First-principles data

- O2Pb3Sr9 in P-3m1, No. 164, (11-20) slab: r²SCAN surface energy per unit area 0.56 J m-2
- Os2TaTi in Fm-3m, No. 225, (331) slab: r²SCAN surface energy per unit area 2.71 J m-2
- CeNi3 in P6_3/mmc, No. 194, (10-13) slab, without spin polarization: r2SCAN+rVV10 surface energy per unit area 1.86 J m-2
- Al3PtRhRu in Amm2, No. 38, (010) slab, 4.2 Å slab: r²SCAN surface energy per unit area 2.23 J m-2
- LiPd2Be13B2 in P-6m2, (20-21) surface: r²SCAN surface energy per unit area 1.90 J m-2
- NiP2Zr2 in P6_3/mmc, No. 194, (11-20) slab, 3.7 Å slab: GGA-PBEsol surface energy per unit area 2.06 J m-2
- La4Ge2Bi in I-42d, (100) surface: r2SCAN+rVV10 surface energy per unit area 1.06 J m-2
- AlPt2Zr in P6_3/mmc, No. 194, (10-12) slab: r²SCAN surface energy per unit area 1.96 J m-2
- AgPd2Zn6 in P-62m, No. 189, (10-10) slab, 6.4 Å slab: HSE (remark: doubtful: it includes the strain energy of another functional's geometry) surface energy per unit area 1.16 J m-2
- InBiO2 in P63/mmc, (10-10) surface, 11.6 Å film: HISS (remark: doubtful: it includes the strain energy of another functional's geometry) surface energy per unit area 0.64 J m-2
- ordered AgGa0.5Al0.5Se2 in I-4, No. 82, (101) slab: r²SCAN surface energy per unit area 0.36 J m-2
- CsMoO3F in P-421m, (201) surface: GGA-PBEsol surface energy per unit area 0.28 J m-2